According to GFN1-xTB (tight binding), NbPtS3Se in P3m1 (remark: doubtful: it relaxed to a cell whose proportions differ from the given one's by over 8%) has a unit cell volume of 91.86 Å³ and a number of atoms in the cell of 6.
At the DFT-PBEsol level, LaMn2Si2 in I4/mmm shows a unit cell volume of 164.7 Å³ and a number of formula units Z of 2.
At the r2SCAN+rVV10 level, K2TlGeBr5 in Cmc21 shows a unit cell volume (Z = 4) of 1165 Å³ and a volume per atom of 32.35 Å³.
At the AM05 level, Mg2ZrTiO6 in R3 shows a unit cell volume (hexagonal axes) of 326.5 Å³ and a number of formula units Z of 3.
At the DFT-r2SCAN level, YBiSb2O8 in C2 shows a unit cell volume (Z = 2) of 310.1 Å³.
According to PET-OMAD-S (machine-learned potential), KNaIn2IBr3 in Pm has a unit cell volume of 274.1 Å³ and a number of formula units Z of 1.
At the DFT-HSE06 level, CuAuInAlTe4 in I-4 shows a unit cell volume of 483.9 Å³ and a number of formula units Z of 2.
According to r2SCANh, CuV2O6 in P2_1/c has a unit cell volume (36 atoms) of 356.4 Å³.
At the DFT-r2SCAN level, MgTe2 in R-3m shows a unit cell volume (hexagonal axes, 9 atoms) of 296.4 Å³ and a volume per atom of 32.94 Å³.
According to SevenNet-0 (machine-learned potential), NaRuO3 in P2_1/m has a unit cell volume of 125.8 Å³ and a number of atoms in the cell of 10.
According to MACE-MPA-0 (machine-learned potential), Mn3Sn in P6_3/mmc has a unit cell volume (Z = 2) of 111.2 Å³.
At the DFT-PBEsol level, Ti2RhAl in P4/mmm shows a unit cell volume of 59.20 Å³ and a number of formula units Z of 1.
At the RPBE level, MoOCl2 in C2/m (remark: it relaxed far from the starting structure) shows a unit cell volume of 397.9 Å³, a number of formula units Z of 4 and a volume per atom of 24.87 Å³.
According to DFT-r2SCAN, Ta5Fe6GeSb4 in R3m has a unit cell volume (hexagonal axes) of 776.2 Å³ and a number of atoms in the cell of 48.
At the r2SCAN+rVV10 level, NaPtIr2Te6 in P-31m shows a unit cell volume (10 atoms) of 264.8 Å³.
At the r2SCAN+U+rVV10 level, SrMnBr6 in R-3 shows a unit cell volume (hexagonal axes, 24 atoms) of 717.4 Å³.
At the PET-OMat-S (machine-learned potential) level, Ca3Zn3BiSb2H3 in R3 shows a unit cell volume (hexagonal axes) of 735.3 Å³ and a number of formula units Z of 3.
According to DFT-PBEsol, Ba2ZrTiO6 in P4/mmm has a unit cell volume of 135.6 Å³ and a number of formula units Z of 1.
According to DFT-PBE, Ga2AlN2Sb in Cm has a unit cell volume of 190.5 Å³ and a number of atoms in the cell of 12.
At the DFT-r2SCAN level, RbBa2PdH5 in I4/mcm shows a unit cell volume of 685.8 Å³ and a number of atoms in the cell of 36.
At the DFT-PBEsol level, AgTlTe in Pnma shows a unit cell volume of 321.9 Å³ and a number of formula units Z of 4.
At the DFT-PBE level, SrTaSn2Si2 in Amm2 shows a unit cell volume of 280.8 Å³ and a number of formula units Z of 2.
At the MACE-MPA-0 (machine-learned potential) level, ZrPdSn in Pnma (remark: doubtful: it relaxed to a cell whose proportions differ from the given one's by over 8%) shows a unit cell volume of 230.5 Å³, a number of formula units Z of 4 and a volume per atom of 19.20 Å³.
According to r2SCAN+rVV10, Au2HfS3 in P-3m1 has a unit cell volume (72 atoms) of 1664 Å³.